| Formula | Space group | Method | Remark | Result |
|---|---|---|---|---|
| LuSi | No. 63 | r²SCAN | - | volume of the conventional unit cell 158.7 Å³; number of formula units Z 4; volume per atom 19.83 Å³ |
| ZnAl2 | P-3m1 | r²SCAN | doubtful: the k-mesh, or the interpolation on it, may be too coarse | volume of the conventional unit cell 46.63 Å³; number of atoms in the cell 3; volume per atom 15.54 Å³ |
| TlTbSe₂ | No. 166 | r2SCAN+rVV10 | - | volume of the conventional unit cell (hexagonal axes) 343.7 Å³; number of atoms in the cell 12 |
| SrTaNO2 | I4cm | PET-OMAD-S (machine-learned potential) | - | volume of the conventional unit cell 259.2 Å³; number of atoms in the cell 20 |
| Al2TaC2 | C2/c | r²SCAN | - | volume of the conventional unit cell 234.7 Å³; number of atoms in the cell 20 |
| Ba₃SiO₄I₂ | No. 15 | GGA-PBE | - | volume of the conventional unit cell (40 atoms) 1080 Å³; volume per atom 27.01 Å³ |
| GaAlAs₂ | No. 31 | GGA-PBE | - | volume of the conventional unit cell (8 atoms) 188.8 Å³ |
| InGaO₃ | No. 155 | MACE-MPA-0+D3(BJ) (machine-learned potential) | - | volume of the conventional unit cell (hexagonal axes) 340.5 Å³; number of atoms in the cell 30; volume per atom 11.35 Å³ |
| CuZnGa | P-62m | GGA-PBEsol | - | volume of the conventional unit cell 123.8 Å³; number of formula units Z 3 |
| PdSe | No. 194 | r²SCAN | - | volume of the conventional unit cell 73.56 Å³; number of atoms in the cell 4 |
| NaHgPS4 | I-4 | AM05 | - | volume of the conventional unit cell 379.0 Å³; number of atoms in the cell 14 |
| Ta₂WMoSi₈ | No. 35 | MACE-MPA-0 (machine-learned potential) | - | volume of the conventional unit cell 335.1 Å³; number of formula units Z 2 |
| Magnéli phase V₄O₇ | - | HSE06 | - | volume of the conventional unit cell 221.3 Å³; number of formula units Z 2 |
| NaLiTaNbO6 | R3 | GGA-PBE | - | volume of the conventional unit cell (hexagonal axes, 30 atoms) 352.5 Å³ |
| UZrC2 | R-3m | r2SCAN+rVV10 | - | volume of the conventional unit cell (hexagonal axes, 12 atoms) 170.0 Å³; volume per atom 14.17 Å³ |
| Y2GaAlN4 | C2/m | GGA-PBEsol | - | volume of the conventional unit cell 184.7 Å³; number of formula units Z 2 |
| Au₅Zn₆ | No. 71 | r²SCAN | - | volume of the conventional unit cell (22 atoms) 357.7 Å³ |
| LaInO3 | R-3 | HSE06 | - | volume of the conventional unit cell (hexagonal axes) 449.4 Å³; number of atoms in the cell 30 |
| TiMoIr₆ | No. 225 | r²SCAN | - | volume of the conventional unit cell 458.6 Å³; number of atoms in the cell 32; volume per atom 14.33 Å³ |
| Bi₂Te₃ | No. 164 | PET-OMAD-S+D3(BJ) (machine-learned potential) | - | volume of the conventional unit cell 160.4 Å³; number of formula units Z 1 |
| Mn₂CoGe | No. 216 | r²SCAN | doubtful: the run may have ended in a false, metastable or unconverged electronic or spin state | volume of the conventional unit cell (Z = 4) 210.9 Å³; volume per atom 13.18 Å³ |
| B3 ZnO | - | PET-OMat-S (machine-learned potential) | - | volume of the conventional unit cell (Z = 4) 99.18 Å³; volume per atom 12.40 Å³ |
| Be4SeS3 | P-43m | GGA-PBEsol | - | volume of the conventional unit cell 118.7 Å³; number of atoms in the cell 8 |
| KHoBeF₆ | No. 11 | r2SCAN+rVV10 | - | volume of the conventional unit cell (Z = 2) 227.0 Å³ |
| SnGe | No. 187 | PET-OMat-S (machine-learned potential) | - | volume of the conventional unit cell (4 atoms) 120.2 Å³ |
| B2 NiAl | - | r²SCAN | - | volume of the conventional unit cell (Z = 1) 23.43 Å³ |
| Cu₂NiWO₅ | No. 2 | r2SCAN+U | - | volume of the conventional unit cell (Z = 8) 828.0 Å³ |
| NaLiSe₂ | No. 187 | r²SCAN | - | volume of the conventional unit cell (4 atoms) 92.61 Å³; volume per atom 23.15 Å³ |
| LuNiC2 | Amm2 | OFR2 | - | volume of the conventional unit cell (8 atoms) 90.72 Å³; volume per atom 11.34 Å³ |
| Bi₂OSe₂ | No. 129 | rev-vdW-DF2 | - | volume of the conventional unit cell 243.2 Å³; number of formula units Z 2; volume per atom 24.32 Å³ |
| InGa₃AlN₅ | No. 160 | HISS | - | volume of the conventional unit cell (hexagonal axes) 351.8 Å³; number of atoms in the cell 30 |
| Mg₂PtO₄ | No. 74 | r²SCAN | - | volume of the conventional unit cell 309.8 Å³; number of formula units Z 4 |